r²SCAN run on MgScCrS4 in Imma finished: C_v(50 K) = 23.1 J/(mol K), C_v(100 K) = 74.9 J/(mol K), C_v(200 K) = 134.4 J/(mol K), C_v(298 K) = 154.0 J/(mol K), C_v(600 K) = 169.4 J/(mol K), C_v(1000 K) = 172.9 J/(mol K)